Computed values

1. triclinic Sn2La2O5 in P-1, #2: r2SCAN+rVV10 unit-cell volume (18 atoms) 329.2 Å³
2. cubic CuSb2 in Fm-3m, #225: r2SCAN+rVV10 unit-cell volume 278.0 Å³, number of atoms in the cell 12
3. monoclinic Al2Ag2SeS3 in C2, #5: HSE06 unit-cell volume (16 atoms) 355.1 Å³
4. orthorhombic Ta2EuO6 in Pnma, #62: r2SCAN unit-cell volume 467.3 Å³, number of atoms in the cell 36
5. monoclinic Al2In2Te5S in Cm, #8: r2SCAN+D3(BJ)-ATM unit-cell volume (20 atoms) 622.0 Å³
6. orthorhombic NiRu3Zr2Ge3 in Amm2, #38: MS1 unit-cell volume (18 atoms) 277.8 Å³
7. tetragonal Ti3Hf in P4/mmm, #123: AM05 unit-cell volume 71.47 Å³, number of formula units Z 1, volume per atom 17.87 Å³
8. gallium antimonide: PBE+SOC unit-cell volume 240.4 Å³, number of atoms in the cell 8